CsRbCd2As2 (P4mm)
functional: mBEEF
unit-cell volume: 189.6 Å³
number of atoms in the cell: 6

La2NiSe4 (Fmmm)
functional: DFT-PBEsol
volume of the conventional unit cell (Z = 4): 652.3 Å³

Ta$_{2}$Co$_{3}$Al (#194)
functional: DFT-r2SCAN
cell volume V (12 atoms): 158.4 Å³

SrAuAs (#187)
functional: DFT-r2SCAN
unit cell volume (Z = 1): 75.02 Å³
volume per atom: 25.01 Å³

Fe$_{6}$GaGe (#225)
functional: DFT-r2SCAN
cell volume V: 388.3 Å³
number of formula units Z: 4

Zr$_{6}$W (#148)
functional: DFT-r2SCAN
unit cell volume (hexagonal axes, Z = 3): 462.0 Å³

Ti$_{2}$N$_{2}$O (#36)
functional: DFT-r2SCAN
cell volume (20 atoms): 328.7 Å³

Sr$_{3}$BeN$_{2}$O (#123)
functional: DFT-PBEsol
volume of the unit cell (7 atoms): 118.1 Å³

Fe$_{6}$AlSb$_{3}$ (#176)
functional: DFT-r2SCAN
volume of the conventional unit cell: 341.6 Å³
number of atoms in the cell: 20

TlLaHg$_{6}$Ti$_{8}$O$_{24}$ (#200)
functional: r2SCAN+rVV10
conventional cell volume: 458.4 Å³
number of atoms in the cell: 40
volume per atom: 11.46 Å³

Cs$_{3}$Rb(O$_{2}$)$_{3}$ (#167)
functional: r2SCAN+rVV10
volume of the conventional unit cell (hexagonal axes): 1300 Å³
number of formula units Z: 6

CdGaAlSTe$_{3}$ (#1)
functional: PET-MAD-S 1.6+D3(BJ) (machine-learned potential)
cell volume V: 207.3 Å³
number of atoms in the cell: 7
volume per atom: 29.61 Å³

ZrPtSn (#189)
functional: DFT-r2SCAN
conventional cell volume: 179.3 Å³
number of atoms in the cell: 9

BaPtTe2 (Cmcm)
functional: DFT-HSE06
unit cell volume (Z = 4): 553.8 Å³
volume per atom: 34.61 Å³

Mn$_{2}$V$_{2}$O$_{7}$ (#12)
functional: DFT (LDA)
unit cell volume: 253.6 Å³
number of atoms in the cell: 22

Co$_{2}$Pd$_{2}$GeSi (#99)
functional: DFT-HSE06
remark: doubtful
cell volume V: 87.83 Å³
number of formula units Z: 1